{"formula": "BaYAgTe3", "sg": "Cmcm", "xc": "HSE06", "calculated lowest direct bandgap [eV]": 1.66}
{"formula": "Be(OH)2", "sg": "P212121", "xc": "HSE06", "calculated lowest direct bandgap [eV]": 7.28}
{"formula": "CsRbCl2", "sg": "Fm-3m", "xc": "HSE06", "calculated lowest direct bandgap [eV]": 6.60}
{"formula": "cubic perovskite CsYbF3", "sg": "Pm-3m", "xc": "HSE06", "calculated lowest direct bandgap [eV]": 1.86}
{"formula": "LiTlS", "sg": "Pnma", "xc": "HSE06+D3", "calculated lowest direct bandgap [eV]": 1.98, "ρ [g/cm^3]": 6.89}
{"formula": "cesium pentazolate (CsN5)", "sg": "Imm2", "case": "without spin polarization", "xc": "r2SCAN+rVV10", "calculated lowest direct bandgap [eV]": 5.72}
{"formula": "cesium aluminum molybdate (CsAlMo2O8)", "sg": "P-3m1", "xc": "HSE06", "calculated lowest direct bandgap [eV]": 5.42}
{"formula": "NaCr(SO4)2", "sg": "C2/m", "xc": "r2SCAN+U", "calculated lowest direct bandgap [eV]": 3.40}
{"formula": "RhTeI", "sg": "P21/m", "xc": "HSE06", "calculated lowest direct bandgap [eV]": 1.42, "calculated E_gap with SO coupling [eV]": 0.96}
{"formula": "SbF4", "sg": "C2", "xc": "HSE06", "calculated lowest direct bandgap [eV]": 5.03}
{"formula": "Mg7TaO5N3", "sg": "P4mm", "xc": "HSE06", "calculated lowest direct bandgap [eV]": 2.07, "calculated E_gap with SO coupling [eV]": 1.96}
{"formula": "Cu2GaAlSe4", "sg": "I-42m", "xc": "HSE06", "calculated lowest direct bandgap [eV]": 1.37}
{"formula": "BaSbCl", "sg": "Pnma", "xc": "PBE", "calculated lowest direct bandgap [eV]": 0.97}
{"formula": "Hg2OI", "sg": "P2/m", "xc": "HSE06", "calculated lowest direct bandgap [eV]": 2.43}
{"formula": "KCuBe2As2", "sg": "R-3m", "xc": "HSE06+D3", "calculated lowest direct bandgap [eV]": 1.67, "ρ [g/cm^3]": 4.45, "energy relative to competing phases [meV/atom]": 84}
{"formula": "KLaSn2O6", "sg": "Pmn21", "xc": "r2SCAN", "calculated lowest direct bandgap [eV]": 2.51}
{"formula": "MnPd2F6", "sg": "P-31m", "xc": "PBE0", "calculated lowest direct bandgap [eV]": 3.66, "ρ [g/cm^3]": 5.23}
{"formula": "SiBiPo3", "sg": "R-3", "xc": "HSE06", "calculated lowest direct bandgap [eV]": 0.19}
{"formula": "NaMgBi", "sg": "Cmc21", "xc": "HSE06", "calculated lowest direct bandgap [eV]": 0.38}
{"formula": "LiBeBO3", "sg": "P1", "xc": "r2SCANh", "calculated lowest direct bandgap [eV]": 8.46, "ρ [g/cm^3]": 2.65, "energy relative to competing phases [meV/atom]": 61}
{"formula": "CaMn2As2", "sg": "P63/mmc", "xc": "HSE06", "calculated lowest direct bandgap [eV]": 1.86}
{"formula": "Th3Ni3Sb4", "sg": "I-43d", "xc": "HSE06", "calculated lowest direct bandgap [eV]": 1.19}
{"formula": "CsCuMgTe2", "sg": "P2/m", "xc": "r2SCAN+rVV10", "calculated lowest direct bandgap [eV]": 2.10}
{"formula": "lead oxalate (PbC2O4)", "sg": "P42/mnm", "xc": "HSE06", "calculated lowest direct bandgap [eV]": 3.66}